According to r2SCAN meta-GGA, Y3Zr2N4 [C2/m] has an a* minus b* in the CIE L*a*b* colour space of -17.2.